Calculated properties

compound, symmetry, theory, result
monoclinic NbSc2, "C2/m, #12", r²SCAN, "CIE 1976 lightness 82; CIELAB a* (+ red, − green) -1; b* 2; CIELAB chroma 3"
cubic As7Mn6Ni16, "Fm-3m, #225", r²SCAN, CIE 1976 lightness 75; b* 1; CIELAB chroma 3
tetragonal AlIn2Y, "P4/mmm, #123", r²SCAN, "CIE 1976 lightness 88; CIELAB a* (+ red, − green) -3; b* 2; CIELAB chroma 4"
Ti2Co2Zn, P4/mbm, r²SCAN, "CIE 1976 lightness 79; CIELAB a* (+ red, − green) 1; b* 1; CIELAB chroma 1"
tetragonal CoNiZr6, "I4/mmm, #139", r²SCAN, "CIE 1976 lightness 81; CIELAB a* (+ red, − green) 2; b* 5; CIELAB chroma 5"
cubic MoPdTi2, "Fm-3m, #225", r²SCAN, "CIE 1976 lightness 81; CIELAB a* (+ red, − green) -4; b* -6; CIELAB chroma 7"
tetragonal Ag5Zr3, "P4/mmm, #123", r²SCAN, "CIE 1976 lightness 86; CIELAB a* (+ red, − green) 0.00; b* 6; CIELAB chroma 6"
trigonal O6RuScSr, "P312, #149", r²SCAN, "CIE 1976 lightness 64; CIELAB a* (+ red, − green) 2; b* 0.00; CIELAB chroma 2"
monoclinic In2Pt, "C2/m, #12", r²SCAN, "CIE 1976 lightness 81; CIELAB a* (+ red, − green) 2; b* 0.00; CIELAB chroma 2"
orthorhombic Ni2PdY2, "Immm, #71", r²SCAN, "CIE 1976 lightness 79; CIELAB a* (+ red, − green) 0.00; b* 1; CIELAB chroma 1"
orthorhombic Au2GaMg3, "Immm, #71", r²SCAN, "CIE 1976 lightness 90; CIELAB a* (+ red, − green) 0.00; b* 5; CIELAB chroma 5"
tetragonal Ba2In7Pd, "P-4m2, #115", r²SCAN, "CIE 1976 lightness 81; CIELAB a* (+ red, − green) 1; b* 0.00; CIELAB chroma 2"
tetragonal Al7Si5U4, "I4/mmm, #139", r²SCAN, "CIE 1976 lightness 79; CIELAB a* (+ red, − green) 3; b* 1; CIELAB chroma 3"
tetragonal Pt3ZnZr2, "P4mm, #99", r²SCAN, "CIE 1976 lightness 74; CIELAB a* (+ red, − green) -2; b* 0.00; CIELAB chroma 2"
tetragonal Pt2TaZn, "P4/mmm, #123", r²SCAN, "CIE 1976 lightness 80; CIELAB a* (+ red, − green) 0.00; b* 2; CIELAB chroma 2"
orthorhombic Ga, "Cmcm, #63", r²SCAN, "CIE 1976 lightness 93; CIELAB a* (+ red, − green) -1; b* -2; CIELAB chroma 2"